First-principles data

Task: estimate the HSE06+D3 result for Sn2Cu3O5 (No. 36).
Answer: net moment per formula unit 0.00 μB

Q: What does r2SCAN give for IrNiMn2 (No. 47)?
A: The net moment per formula unit is 0.00 μB.

Q: What does r2SCAN give for AlScBa2Po5 (No. 36)?
A: The net moment per formula unit is 0.00 μB.

Q: What does r²SCANh give for Ag2HgGeTeS3 (P1)?
A: The net moment per formula unit is 0.00 μB.

Q: What does TM give for Ni6PdFe5 (No. 71) (remark: another spin order may be lower)?
A: The net moment per formula unit is 17.97 μB.

Task: estimate the r2SCAN result for Pa2Li3NaS6 (No. 12).
Answer: net moment per formula unit 0.00 μB

Q: What does r2SCAN give for Ni3S2 (No. 155)?
A: The net moment per formula unit is 0.00 μB.

Q: What does PBEsol give for Pd5MnSb (No. 123)?
A: The net moment per formula unit is 4.39 μB.

Q: What does r2SCAN give for L10 FePt (P4/mmm)?
A: The net moment per formula unit is 3.47 μB.

Q: What does PBEsol give for Y2Ge (No. 189) (remark: the magnetic order is undecided)?
A: The net moment per formula unit is 0.00 μB.

Q: What does r2SCAN give for PtS (P42/mmc)?
A: The net moment per formula unit is 0.00 μB.

Task: estimate the r²SCAN+rVV10 result for Ga2TeS2 (No. 109).
Answer: net moment per formula unit 0.00 μB

Task: estimate the LDA result for GaRuBa2O6 (No. 225) (remark: not the ground state).
Answer: net moment per formula unit 2.44 μB

Q: What does r²SCAN+U give for Cr3NiO6 (No. 7)?
A: The net moment per formula unit is 0.00 μB.

Task: estimate the MGGAC result for Zr2V6SiGe3 (C2) (remark: another spin order may be lower).
Answer: net moment per formula unit 2.05 μB

Q: What does r²SCAN+rVV10 give for LuAg3Te3 (No. 167)?
A: The net moment per formula unit is 0.00 μB.